DFT results

compound & space group & case & functional & remark & result \\
\hline
GaInO₆Zn₃ & R3m, no. 160 & hole carriers & HSE06+SOC & - & maximum power factor per unit relaxation time (PF/τ) at 300 K 8.1 ×10¹⁰ W/(m K² s); maximum power factor per unit relaxation time (PF/τ) at 600 K 15 ×10¹⁰ W/(m K² s); maximum power factor per unit relaxation time (PF/τ) at 900 K 24 ×10¹⁰ W/(m K² s) \\
TiTaMn2Rh2Al2 & P-4m2 & - & r2SCAN & - & nearest-neighbour Rh–Al distance 2.59 Å; nearest-neighbour Ti–Rh distance 2.59 Å; nearest-neighbour Mn–Al distance 2.60 Å; nearest-neighbour Ti–Mn distance 2.60 Å; nearest-neighbour Ta–Mn distance 2.62 Å \\
SrCuIn5 & P4/mmm & - & r2SCAN & - & Re εr at 633 nm wavelength -23; Im(ε) at 633 nm 21 \\
KNaNdO₅Ta & P4/nmm, no. 129 & O vacancy, Wyckoff site 8j, x = 0.02, y = 0.02, z = 0.67, optimal growth conditions for forming the defect & r2SCAN with HSE06 band edges & further charges may be stable & formation energy in the +2 charge state with the Fermi level at the valence band maximum -6.17 eV; formation energy in the +1 charge state with the Fermi level at the valence band maximum -2.56 eV; formation energy in the 0 charge state with the Fermi level at the valence band maximum 1.24 eV \\
Ag₂AsBa₂P & P-6m2, no. 187 & - & r2SCAN+rVV10 & - & energy above the convex hull 4 meV atom⁻¹; E_coh 3.82 eV per atom; D_calc 6.22 g/cm³ \\
SbTiY & P4/nmm, no. 129 & - & r2SCAN & - & Vzz at the Y nucleus -3.00 ×10²¹ V/m²; electric field gradient asymmetry η at the yttrium nucleus 0.00; Vzz at the Ti nucleus 0.88 ×10²¹ V/m²; electric field gradient asymmetry η at the titanium nucleus 0.36; Ti quadrupolar coupling magnitude 5.23 MHz; highest NQR transition frequency for Ti 1.11 MHz \\
Ga₂GeO₅ & Cmcm, no. 63 & Cl on the O site, 8f site at (0, 0.05, 0.62), most favorable growth conditions for the defect & r2SCAN with HSE06 band edges & further charges may be stable & formation energy in the +1 charge state with the Fermi level at the valence band maximum -0.94 eV; formation energy in the -1 charge state with the Fermi level at the valence band maximum 8.28 eV \\
TiRuSi & Pnma & - & r2SCAN & - & C55 99.5 GPa; C66 97.9 GPa \\
In₄IrY & Cmcm, no. 63 & - & r2SCAN & - & E_form -0.5 eV per atom \\
F₆FrPt & R-3m, no. 166 & -1% biaxial strain parallel to (0001) & PBEsol & doubtful: two programs disagree under PBEsol & mean atomic volume 19 Å3/atom \\
As₂O₆Sr & P6₃/mcm, no. 193 & at T = 300 K & r2SCAN & - & lattice contribution to the thermal conductivity parallel to a 19 W/(m K); κ_lat (b axis) 19 W/(m K); κL,c 8.1 W/(m K) \\
MoNiPdPt & P4mm, no. 99 & neutral Mo vacancy, 32-atom supercell, referenced to the pure elements & HSE06 & doubtful: it includes the strain energy of another functional's geometry & formation energy 2.6 eV \\
paraelectric CDP & - & - & vdW-DF3-opt2 & - & elastic stiffness coefficient c33 41.9 GPa; elastic stiffness coefficient c44 10.4 GPa; elastic stiffness coefficient c66 10.4 GPa \\
Si₂₇.₅B₁₂.₉O₂₉.₈N₂₉.₈ glass & - & - & r2SCAN+rVV10 & a learned potential made the glass & harmonic lattice specific heat CV at 500 K 1.03 J/g·K; harmonic lattice specific heat CV at 600 K 1.11 J/g·K \\
BaPd₂Zn₅ & Immm, no. 71 & - & r2SCAN & - & N(EF) 0.45 per eV per atom \\
AsSbSe₂Te & R3m, no. 160 & N on the Te site & r2SCAN+rVV10 with HSE06 band edges & - & (−/0) level relative to the valence band maximum 0.00 eV; (−/0) level's depth below the conduction band minimum 0.48 eV \\
Ca₂NiPt₄Sn₃ & P-4m2, no. 115 & - & r2SCAN & - & Re εr at 633 nm wavelength -7.6; Im(ε) at 633 nm 16 \\
AlCu₄SiSr₂ & P-3m1, no. 164 & - & r2SCAN & - & CIELAB lightness L* 82; redness (a*) -3; CIELAB b* (+ yellow, − blue) 15; chroma in the CIE L*a*b* colour space 16 \\
C₃Ge₂InNSi & Pm, no. 6 & - & HISS+SOC & - & theoretical min. direct gap 4.215 eV; reciprocal of the direction-averaged inverse hole effective mass 0.503 m_0; arithmetic mean of the Voigt and Reuss shear moduli 145.7 GPa; VRH Young's modulus 353.0 GPa; isotropic Poisson ratio (VRH) 0.212; empirically predicted hardness HV 21.99 GPa \\
NaTCM (NaC₄N₃) & P-1, no. 2 & - & r2SCAN & - & avg. Bader charge (Na) 0.90 e; avg. Bader charge (C) 0.81 e; avg. Bader charge (N) -1.38 e \\
Ba₂Ir₃PdSb₄(001) surface & P-4m2, no. 115 & terminated by Sb over IrPd and, on the other side, terminated by Ba over Ir & r2SCAN & - & mean specific surface energy 0.97 J/m2; mean direction-averaged surface stress (tensile positive) 0.5 N/m \\
kesterite CZGS & - & Ge-on-Zn antisite, at the allowed chemical potentials that minimize its formation energy & r2SCAN with HSE06 band edges & further charges may be stable & formation energy in the +2 charge state with the Fermi level at the valence band maximum -0.25 eV; formation energy in the +1 charge state with the Fermi level at the valence band maximum 0.42 eV; formation energy in the 0 charge state with the Fermi level at the valence band maximum 1.34 eV \\
S₅Ta₂ & P2₁/m, no. 11 & - & r2SCAN+rVV10 & - & mean atomic volume 20 Å3/atom \\
CoNi & Cm, no. 8 & - & r2SCAN & - & shortest Co–Co bond length 2.44 Å; shortest Ni–Ni bond length 2.45 Å \\
HLaS₂ & P2₁/m, no. 11 & - & r2SCAN & - & avg. Bader charge (La) 1.96 e; avg. Bader charge (H) -0.01 e; avg. Bader charge (S) -0.98 e \\
Sr3LaMn2Ti2O12 & R-3m & - & r2SCAN+U & - & 3d orbital population per Ti atom (occupied states) 1.9; barycentre of the filled part of the Ti 3d band referenced to the valence band edge Ev -4.45 eV; 2p orbital population per O atom (occupied states) 5.0; barycentre of the filled part of the O 2p band referenced to the valence band edge Ev -3.40 eV \\
Ca₂Zn₃ & P-3m1, no. 164 & - & HSE06 & - & DOS within ~0.2 eV of EF 0.470 states/eV per atom \\
Zr2V3Si4 & P21/c & - & r2SCAN & - & total magnetic moment per atom 0.0 Bohr magnetons per atom \\
Pm-3m LaCd(111) on Cmc21 Si2N2O(100) & - & - & r2SCAN+rVV10 with HSE06 band edges & this method failed a lab check: a barrier's change between two metals on one substrate & ΦBn 2.92 eV; ΦBp 3.73 eV \\
LiMg4Os2H13 & P63/mmc & (10-10) surface, ending in half a plane of Mg4H6 over 4 H & r2SCAN & - & outward displacement of the outermost Mg atoms relative to the slab centre -0.32 Å \\
GaPSe2S2 & P1 & at 300 K & r2SCAN+rVV10 & - & lattice contribution to the thermal conductivity parallel to a 4.8 W/(m K); κ_lat (b axis) 4.6 W/(m K); κL,c 5.9 W/(m K) \\
BiSbTe₃ & P2/m, no. 10 & hole carriers & HSE06+SOC & - & Seebeck coefficient at 900 K and a carrier concentration of 1e+19 cm⁻³ 57 μV K⁻¹; Seebeck coefficient at 900 K and a carrier concentration of 1e+20 cm⁻³ 175 μV K⁻¹; Seebeck coefficient at 900 K and a carrier concentration of 1e+21 cm⁻³ 82 μV K⁻¹ \\